DFT results

r²SCAN predicts that tungsten phosphide (space group #109) has a volume of the unit cell of 115.8 Å³, a number of formula units Z of 4 and a volume per atom of 14.48 Å³.
rSCAN predicts that Ag3Li (space group #221) has a unit-cell volume of 65.97 Å³ and a number of atoms in the cell of 4.
LDA predicts that cadmium selenide (space group #194) has a cell volume of 87.87 Å³ and a number of atoms in the cell of 4.
r²SCAN gives Ta2MnPd9 (space group I4/mmm) (remark: not the ground state) a unit cell volume of 724.2 Å³, a number of formula units Z of 4 and a volume per atom of 15.09 Å³.
LDA predicts that ordered Mg0.75Cd0.25Te (space group #221) has a conventional cell volume (8 atoms) of 209.2 Å³.
PET-MAD-S 1.6 (machine-learned potential) predicts that MoHf3S4Te2Se2 (space group #8) has a cell volume V of 588.1 Å³, a number of formula units Z of 2 and a volume per atom of 24.51 Å³.
OFR2 predicts that L10 CoPt (space group P4/mmm) has a volume of the unit cell (2 atoms) of 26.05 Å³.
r²SCAN gives Sn8S5SeTe2 (space group P2/m) a unit cell volume (16 atoms) of 427.6 Å³.
optB86b-vdW predicts that Zn2MgSe3 (space group #156) has a unit-cell volume of 144.8 Å³, a number of formula units Z of 1 and a volume per atom of 24.14 Å³.
r2SCAN+SOC predicts that RhIr2Ru3Mo2 (space group #38) has a volume of the conventional unit cell of 225.4 Å³ and a number of formula units Z of 2.
r²SCAN gives LuScIr2 (space group Fm-3m) a unit cell volume (Z = 4) of 281.3 Å³ and a volume per atom of 17.58 Å³.
HISS gives CuAl2Mo (space group #47) a volume of the unit cell of 56.48 Å³ and a number of formula units Z of 1.